FrFeF6 (space group R-3m)
functional: r2SCAN+U
formation enthalpy: -2.2 eV atom⁻¹

monoclinic NpSe$_{3}$ (space group P2$_{1}$/m)
functional: r2SCAN+rVV10
formation enthalpy: -1.2 eV atom⁻¹

orthorhombic Ni$_{3}$Cr (space group Pmmn)
functional: r²SCAN
remark: doubtful: it includes the strain energy of another functional's geometry
formation enthalpy: 0.1 eV atom⁻¹

orthorhombic Cu$_{2}$Zr$_{2}$Si$_{3}$ (space group Cmcm)
functional: r²SCAN
formation enthalpy: -0.6 eV atom⁻¹